Q: What does r2SCAN+rVV10 give for monoclinic NbS2Br2 (space group C2/m)?
A: The net magnetic moment is 0.00 μB/formula unit.

Task: estimate the r2SCAN+rVV10 result for tetragonal LaMgSb2 (space group P4/nmm).
Answer: net moment per formula unit 0.4 μB